DFT results

At the DFT (PBEsol) level, gittinsite (CaO7Si2Zr) shows a unit-cell volume (Z = 2) of 272.4 Å³ and a volume per atom of 12.38 Å³.
According to HSEsol, Pb7Sn8Te16Zn [Cm] has a cell volume of 2068 Å³ and a number of atoms in the cell of 64.
According to DFT (r2SCAN), AcAgOS [P4/nmm] has a cell volume V (8 atoms) of 160.8 Å³.
At the DFT (r2SCAN) level, RbMgN3O6 [R3] shows a unit cell volume (hexagonal axes, Z = 3) of 415.2 Å³ and a volume per atom of 12.58 Å³.
At the DFT (r2SCAN) level, rubidium dichromate [P-1] shows a unit-cell volume of 391.6 Å³, a number of atoms in the cell of 22 and a volume per atom of 17.80 Å³.
At the DFT (PBEsol) level, SnGeS4 [P21] shows a unit cell volume of 309.9 Å³ and a number of formula units Z of 2.
According to DFT (r2SCAN), AsGePd2 [P-6m2] has a unit cell volume of 68.32 Å³, a number of atoms in the cell of 4 and a volume per atom of 17.08 Å³.
At the r2SCAN+SOC level, GePtTa [P21/m] shows a cell volume V (6 atoms) of 96.96 Å³.